Simulation summary

Within r²SCAN, a (110)-oriented surface of chalcopyrite ZnGeSb₂ [I4̄2d] is found to have a surface energy σ of 0.6 J/m2.
Within r²SCAN, 2H-AgNiO2 [P63/mmc] is found to have a mean Ni spin moment together with the spin it induces in its surroundings of 1 μB.
intermetallic EuPt₄In [F4̄3m] was studied in r²SCAN, where its shear modulus equals 56.0 GPa, its Young's modulus of elasticity equals 150 GPa, its Poisson's ratio (μ) equals 0.34, its volumetric mass density equals 15.6 g/cm³, its bulk modulus (K) equals 160 GPa and its elastic anisotropy index Aᵁ equals 0.23.
intermetallic Ag₅ZnGa₈ [I4̄] was studied in r²SCAN, where its shortest Zn–Ga bond length equals 2.64 Å, its shortest Ga–Ga bond length equals 2.65 Å and its shortest Ag–Ga bond length equals 2.68 Å.
Within SevenNet-l3i5 (machine-learned potential), the lanthanum silver oxide La₂Ag₂O₅ [C2/m] ((100) plane strained biaxially by -4.5%) is found to have a cell volume per atom of 15 Å3/atom.
Within HSE06, the point defect Va_O in β-beryllium oxide (remark: further charges may be stable) is found to have a transition level ε(+2/+1) measured from the VBM of 3.79 eV, a transition level ε(+2/+1) measured down from the CBM of 5.35 eV, a transition level ε(+1/0) measured from the VBM of 3.96 eV, a donor ionization energy (+1/0) of 5.18 eV, a transition level ε(0/-2) measured from the VBM of 8.01 eV and a transition level ε(0/-2) measured down from the CBM of 1.13 eV.
Within HSE06, a nearest-neighbor Mg_Al–Sc_Al pair in AlN (aluminum nitride) is found to have a pairing energy (positive means attraction) for Mg_Al⁰ + Sc_Al⁰ → (Mg_Al-Sc_Al)⁰ of 0.03 eV and a pairing energy (positive means attraction) for Mg_Al⁻¹ + Sc_Al⁰ → (Mg_Al-Sc_Al)⁻¹ of 0.01 eV.
Within r²SCAN, Ba₃Bi(BO₃)₃ [R3̄] is found to have a shear modulus of 34.9 GPa, a Young's modulus of elasticity of 90.5 GPa, a Poisson's ratio (μ) of 0.30, a volumetric mass density of 5.64 g/cm³, a bulk modulus (K) of 73.0 GPa and an elastic anisotropy index Aᵁ of 0.48.